r2SCAN run on orthorhombic TaNbN3 (tantalum niobium nitride) in Pmmn finished: conventional cell volume (Z = 2) = 102.4 Å³, volume per atom = 10.24 Å³
r2SCAN run on hexagonal Li6BeO4 (lithium beryllium oxide) in P6_3mc finished: unit cell volume = 167.0 Å³, number of atoms in the cell = 22, volume per atom = 7.590 Å³
r2SCAN run on monoclinic Al2Si (aluminum silicide) in P2_1/m finished: unit cell volume = 1370 Å³, number of formula units Z = 26, volume per atom = 17.57 Å³
PET-OMAD-S (machine-learned potential) run on orthorhombic CaMgAgLa intermetallic in Imm2 finished: cell volume V = 221.6 Å³, number of atoms in the cell = 8
HSE06 run on ZnV2O6 in C2 finished: conventional cell volume = 245.0 Å³, number of atoms in the cell = 18
PBE run on Pb3ZnSeTe3 in R3m finished: cell volume V (hexagonal axes) = 966.4 Å³, number of atoms in the cell = 24, volume per atom = 40.27 Å³
r2SCAN+rVV10 run on orthorhombic LiSrGe2 (lithium strontium germanide) in Pnma finished: unit cell volume (16 atoms) = 363.5 Å³
r2SCAN run on hexagonal Zr4GeC3 in P6_3/mmc finished: unit-cell volume (16 atoms) = 237.4 Å³
HSE06 run on rhombohedral YZnPO in R-3m finished: conventional cell volume (hexagonal axes, 24 atoms) = 395.3 Å³
r2SCAN+rVV10 run on trigonal HgAlSeBr in P3m1 finished: unit cell volume = 116.1 Å³, number of formula units Z = 1
PET-OMat-S+D3(BJ) (machine-learned potential) run on tetragonal AgHg2InTe4 (silver mercury indium telluride) in I-42m finished: unit cell volume (16 atoms) = 549.3 Å³
LDA run on θ-dinickel silicide finished: volume of the unit cell = 62.28 Å³, number of atoms in the cell = 6, volume per atom = 10.38 Å³